* Rb2Cu2Mn2Te3S (C2, no. 5): HLE17 (remark: not the ground state) total spin moment 10.0 μB/formula unit
* Ba2MnF6 (P-3m1, no. 164): r²SCAN+U (remark: the magnetic order is undecided) total spin moment 0.00 μB/formula unit